| formula | symmetry | functional | birefringence Δn at 589 nm | index of refraction n for 589 nm light | computed offset of the absorption edge above Eg [eV] |
|---|---|---|---|---|---|
| La4Ge3S12 | R3c | an independent-particle absorption spectrum (r2SCAN+rVV10, shifted to HSE06's gap) | 0.004 | 2.67 | 0.13 |